Calculated properties

| crystal | space group | method | result |
|---|---|---|---|
| CsRbAu2O2 | Immm | hybrid DFT (HSE06) | cell volume V 629.8 Å³; number of formula units Z 4 |
| calcium rhodium phosphide CaRh$_4$P$_3$ | P4/mmm | DFT (r2SCAN) | cell volume V (8 atoms) 119.7 Å³ |
| bismuth antimonide BiSb$_3$ | R3m | DFT (PBEsol) | cell volume V (hexagonal axes, Z = 3) 372.8 Å³ |
| calcium chloride CaCl$_2$ | Fm-3m | PET-OMat-S (machine-learned potential) | cell volume V 307.0 Å³; number of atoms in the cell 12 |
| CdZnGe$_2$As$_4$ | I-4 | hybrid DFT (HSE06) | cell volume V 384.2 Å³; number of formula units Z 2 |
| PrPt intermetallic | Pnma | DFT (r2SCAN) | cell volume V 197.0 Å³; number of formula units Z 4 |
| sodium strontium magnesium fluoride NaSrMg$_2$F$_7$ | Imma | DFT (r2SCAN) | cell volume V 563.6 Å³; number of formula units Z 4 |
| niobium tantalum germanide NbTaGe | P4/nmm | PET-OMat-S (machine-learned potential) | cell volume V 105.1 Å³; number of atoms in the cell 6; volume per atom 17.52 Å³ |
| LaAg intermetallic | Pm-3m | DFT (PBEsol) | cell volume V (Z = 1) 52.77 Å³ |
| potassium lithium iodide K$_4$LiI$_5$ | R-3m | DFT (r2SCAN) | cell volume V (hexagonal axes) 1227 Å³; number of formula units Z 3; volume per atom 40.92 Å³ |
| Mg2RuH6 | Fm-3m | DFT (r2SCAN) | cell volume V 288.4 Å³; number of atoms in the cell 36 |
| Ba$_2$Pt$_2$Al$_3$ intermetallic | C2/m | r2SCAN+SOC | cell volume V (14 atoms) 335.9 Å³; volume per atom 23.99 Å³ |